compound, space group, case, theory, remark, result, measured
In2GeTe, No. 122, -, r2SCAN, -, r2SCAN-calculated ε_inf 14.89, -
Im-3m Cs(110) on C2/c Bi2Se3O10(110), -, -, r²SCAN+rVV10 with HSE06 band edges, this method failed a lab check: a barrier's change between two metals on one substrate, Schottky barrier to the conduction band 1.33 eV; Schottky barrier to the valence band 3.37 eV, -
RbK2TiCl6, No. 1, -, r²SCAN+U+rVV10 shifted to the HSE06 gap, -, calculated E_onset − E_g 1.88 eV; direct absorption onset at α = 10 μm⁻¹ 4.90 eV; α at 589 nm (direct transitions only) 0.00 per μm; photovoltaic efficiency limit of a 0.5 μm film from direct optical transitions 1.0 %, -
Mo2FeGaN, No. 123, -, r2SCAN, -, Mo 4d partial density of states at the Fermi level per eV per Mo atom 0.81; Fe 3d partial density of states at the Fermi level per eV per Fe atom 0.60; Ga 4s partial density of states at the Fermi level per eV per Ga atom 0.007; Ga 4p partial density of states at the Fermi level per eV per Ga atom 0.087; N 2p partial density of states at the Fermi level per eV per N atom 0.030, -
CaSnS3, R-3, -, r2SCAN, -, principal component of the electric field gradient at the calcium site 0.21 ×10²¹ V/m²; η_Q(Ca) 0.00; Ca quadrupolar coupling magnitude 0.209 MHz; highest Ca NQR frequency 0.045 MHz; principal component of the electric field gradient at the tin site 0.32 ×10²¹ V/m²; η_Q(Sn) 0.00, -
clinopyroxene MgGeO3, No. 15, "Mg-site Li, 4e site (0, 0.73, 0.25)", r²SCAN with HSE06 band edges, further charges may be stable, zero-phonon energy for electron capture at a centre of charge 0 3.14 eV; E_rel (e⁻ capture at q = 0) 1.23 eV; average phonon energy ⟨ħω⟩ for electron trapping at a defect of charge 0 65 meV; lower bound on the electron–phonon coupling strength (Huang–Rhys S) for electron capture at defect charge 0 19.0; classical electron capture barrier for charge state 0 0.74 eV; emission peak energy for radiative electron capture in charge state 0 1.91 eV, -
K2Na2HgSb2, No. 166, -, r²SCAN+rVV10, -, average K Bader charge 0.74 e; average Na Bader charge 0.81 e; average Hg Bader charge -0.45 e; average Sb Bader charge -1.33 e, -
Ni9GaSi2, No. 123, -, r²SCAN + SOC, -, total spin magnetisation (μ₀M_spin) 0.13 T, -
γ-GeTe, No. 62, -, HSE06+D3, -, calculated min. direct gap 0.73 eV; ρ 6.13 g cm⁻³; decomposition energy (negative if stable) 8 meV per atom, "GeTe (rhombohedral, low-temperature, R3m): density = 6.29 g/cm³ (x-ray density)"
Pt3SeS2, No. 131, "temperature: 900, bands: hse06, carriers: holes, doping: 19", phonons at Γ and the response to a field (r²SCAN), -, static dielectric constant used in AMSET 14.5; effective polar-optical-phonon (POP) energy 13 meV, -
Sr6Y2Al4O15, No. 5, -, r2SCAN, -, ε(0) 16.7, -
CaIrGaAl, No. 36, -, r2SCAN, -, volume-normalized absorption cross section of a small nanosphere in water (400–700 nm) 24 μm²/μm³; volume-normalized absorption cross section of a small nanosphere in water (700–1350 nm) 6.0 μm²/μm³, -
ZrTiNi2Si2, No. 160, using the ZrTiPt2Si2 cell parameters, r2SCAN, -, incompressibility 72 GPa, -
Cs2Zr(AsO4)2, No. 147, -, r2SCAN, -, Zr quadrupolar coupling magnitude 7.91 MHz; highest Zr NQR frequency 2.37 MHz; principal component of the electric field gradient at the arsenic site -5.97 ×10²¹ V/m²; η_Q(As) 0.00; As quadrupolar coupling magnitude 44.9 MHz; highest As NQR frequency 22.5 MHz, -
SrIr2Al5, No. 71, -, r2SCAN, -, unscreened Drude ħω_p 4.73 eV; lowest principal unscreened plasma frequency 4.21 eV; first (lowest) plasmon energy 16.05 eV; LSPR quality factor −ε′/ε″ (λ = 633 nm) 0.70; absorptance averaged over the solar spectrum in the opaque limit 38 %; T_lum (film thickness 10 nm) 40 %, -
C11H14N3O5P, No. 2, -, r²SCAN+rVV10, -, electron DOS mass m_de 13 m0; effective density of states at the conduction band edge at room temperature 1.2e+21 per cm³; energy separation to the next conduction band 0.00 eV; hole effective mass 35 m0; m_dh* 14 m0; N_V (300 K) 1.3e+21 per cm³, -